Crystal & Symmetry & Functional & Remark & Largest site-resolved magnetic moment [μ_B] & μ_0M_s [T] & abs(P(E$_F$)) [%] & Energy of the lowest non-ferromagnetic order relative to the ferromagnetic state [meV per magnetic atom] \\
\hline
Mn$_2$Ni$_2$SbAs & F-43m & DFT (r2SCAN) & - & 3.83 & 0.99 & 68 & 171 \\
MgMoO & P4/mmm & DFT (r2SCAN) & the magnetic order is undecided & 0.23 & 0.05 & 10 & 0.0 \\
MnFe2Co3 & P-3m1 & DFT (r2SCAN) & - & 3.26 & 2.36 & 78 & 210 \\
MnRuO3(SO4) & P-1 & r2SCAN+U+rVV10 & the magnetic order is undecided & 3.30 & 0.33 & 88 & -12 \\